Simulation summary

- NaMoIn2F6 (Fm-3m, #225): HSE06 cell volume V (40 atoms) 658.0 Å³
- B2 MgSc (Pm-3m): SevenNet-l3i5 (machine-learned potential) cell volume V 46.48 Å³, number of formula units Z 1
- sodium azide (R-3m, #166): MACE-MPA-0+D3(BJ) (machine-learned potential) cell volume V (hexagonal axes, Z = 3) 185.1 Å³, volume per atom 15.42 Å³
- Sc4BiSbS2 (C2/c, #15): PET-OMAD-S (machine-learned potential) cell volume V (Z = 4) 686.0 Å³, volume per atom 21.44 Å³
- La2PdIrGa4 (Amm2, #38): PET-OMAD-S (machine-learned potential) (remark: doubtful: it relaxed to a cell whose proportions differ from the given one's by over 8%) cell volume V 312.2 Å³, number of atoms in the cell 16
- K3AgHg2F9 (P-3m1, #164): r2SCAN cell volume V (Z = 1) 265.4 Å³
- PbAlO(BO3) (Pnma): vdW-DF2 cell volume V 345.5 Å³, number of atoms in the cell 28
- Sr2BiSbO6 (R-3, #148): MACE-MPA-0 (machine-learned potential) cell volume V (hexagonal axes) 459.3 Å³, number of formula units Z 3
- LaAlTiO5 (C2/c, #15): MACE-MPA-0 (machine-learned potential) cell volume V (Z = 4) 409.0 Å³, volume per atom 12.78 Å³
- CsKMg2As2 (P4mm): PET-MAD-S 1.6 (machine-learned potential) cell volume V (6 atoms) 176.6 Å³, volume per atom 29.43 Å³
- Li6CoCrO4F4 (P2/m, #10): r2SCAN+U cell volume V (Z = 1) 130.9 Å³
- Ag2MgGeS4 (Ama2, #40): PBEsol cell volume V 697.1 Å³, number of atoms in the cell 32